r2SCAN predicts that GaInMgY (Pmmm, #47) has an Y-4d N(EF) per eV per Y atom of 0.54, an In-5s N(EF) per eV per In atom of 0.030, an In-5p N(EF) per eV per In atom of 0.23, a Ga-4s N(EF) per eV per Ga atom of 0.030 and a Ga-4p N(EF) per eV per Ga atom of 0.21.
r2SCAN predicts that Ti2Zn2Al (Cmmm) has a Ti-3d N(EF) per eV per Ti atom of 0.86, a Zn-3d N(EF) per eV per Zn atom of 0.013 and an Al-3p N(EF) per eV per Al atom of 0.14.
r²SCAN+U gives RuCuO3 (Im-3, #204) a Cu-3d N(EF) per eV per Cu atom of 0.038, a Ru-4d N(EF) per eV per Ru atom of 0.83 and an O-2p N(EF) per eV per O atom of 0.12.
r2SCAN gives Al2Co3Y (P6/mmm, #191) an Y-4d N(EF) per eV per Y atom of 0.37, a Co-3d N(EF) per eV per Co atom of 0.95 and an Al-3p N(EF) per eV per Al atom of 0.26.